Calculated properties

formula; symmetry; method; vibrational free energy (50 K) [meV/atom]; vibrational free energy (100 K) [meV/atom]; vibrational free energy (200 K) [meV/atom]; vibrational free energy (298 K) [meV/atom]; vibrational free energy (600 K) [meV/atom]; vibrational free energy (1000 K) [meV/atom]
c-Zr3N4; -; DFT-r2SCAN; 69; 68; 60; 46; -34; -195
CuMnCr4Se8; F-43m; DFT-r2SCAN; 31; 28; 10; -19; -151; -385
Ag5Cr2F12; C2/m; r2SCAN+U; 42; 38; 21; -7; -131; -353
CaAl2SiO4(OH)4; I41/a; DFT-r2SCAN; 144; 144; 139; 130; 74; -48
Ca5V3O13; P63/m; DFT-r2SCAN; 67; 66; 55; 37; -54; -230
BaAl(BO3)F2; P-62c; DFT-r2SCAN; 84; 82; 73; 56; -27; -189
Ba2SiS4; P21/m; r2SCAN+rVV10; 38; 34; 15; -14; -144; -375
CaAl2O4; P21/m; DFT-r2SCAN; 83; 82; 78; 68; 4; -134
Li4(OH)3Cl; P21/m; DFT-r2SCAN; 132; 131; 124; 111; 41; -102
RbMgCl3; P63/mmc; r2SCAN+rVV10; 28; 22; -1; -36; -184; -439
Ho(OH)2Cl; P21/m; r2SCAN+rVV10; 138; 136; 128; 112; 34; -119
TeO2; Ima2; DFT-r2SCAN; 59; 55; 41; 19; -87; -283
TiCuGe; Pnma; DFT-r2SCAN; 35; 33; 17; -9; -131; -352
SrCaAuSb; F-43m; r2SCAN+rVV10; 15; 6; -27; -72; -255; -557
BiAlCl6; P21/c; r2SCAN+rVV10; 32; 26; 3; -31; -177; -429
NaDyNiWO6; P21; r2SCAN+U; 64; 63; 53; 36; -53; -227